Simulation summary

According to r2SCAN+rVV10 and r2SCAN, MgInGaSe4 in I-4 has a centre wavenumber of the strongest Raman band of 132 1/cm, a percent area of the most intense Raman band of 57, an absolute Raman scattering efficiency of the strongest line of 3300 ×10⁻⁹ per cm per sr, a Raman scattering efficiency integrated over the whole spectrum of 5800 ×10⁻⁹ per cm per sr and a directionally averaged high-frequency permittivity of 6.07.
At the r2SCAN+rVV10 and r2SCAN level, Tl4SiS4 in Cc shows a centre wavenumber of the strongest Raman band of 69 1/cm, a percent area of the most intense Raman band of 17, an absolute Raman scattering efficiency of the strongest line of 1300 ×10⁻⁹ per cm per sr, a Raman scattering efficiency integrated over the whole spectrum of 7300 ×10⁻⁹ per cm per sr and a directionally averaged high-frequency permittivity of 7.24.
According to r²SCAN, CaSO4 in P6222 has a centre wavenumber of the strongest Raman band of 1021 1/cm, a percent area of the most intense Raman band of 49, an absolute Raman scattering efficiency of the strongest line of 68 ×10⁻⁹ per cm per sr, a Raman scattering efficiency integrated over the whole spectrum of 140 ×10⁻⁹ per cm per sr and a directionally averaged high-frequency permittivity of 2.34. In the lab, CaSO4 (anhydrite, Cmcm) shows an electronic permittivity of 2.5 (polycrystal, at optical frequencies).
At the r²SCAN level, Bi6TiV2O16 in C2 shows a centre wavenumber of the strongest Raman band of 890 1/cm, a percent area of the most intense Raman band of 12, an absolute Raman scattering efficiency of the strongest line of 440 ×10⁻⁹ per cm per sr, a Raman scattering efficiency integrated over the whole spectrum of 3600 ×10⁻⁹ per cm per sr and a directionally averaged high-frequency permittivity of 5.44.
At the r²SCAN level, olivine-type Mg2SnS4 shows a centre wavenumber of the strongest Raman band of 354 1/cm, a percent area of the most intense Raman band of 58, an absolute Raman scattering efficiency of the strongest line of 1900 ×10⁻⁹ per cm per sr, a Raman scattering efficiency integrated over the whole spectrum of 3200 ×10⁻⁹ per cm per sr and a directionally averaged high-frequency permittivity of 5.08.
According to r²SCAN, pyrochlore Lu2Ge2O7 in Fd-3m has a centre wavenumber of the strongest Raman band of 570 1/cm, a percent area of the most intense Raman band of 43, an absolute Raman scattering efficiency of the strongest line of 63 ×10⁻⁹ per cm per sr, a Raman scattering efficiency integrated over the whole spectrum of 150 ×10⁻⁹ per cm per sr and a directionally averaged high-frequency permittivity of 4.10.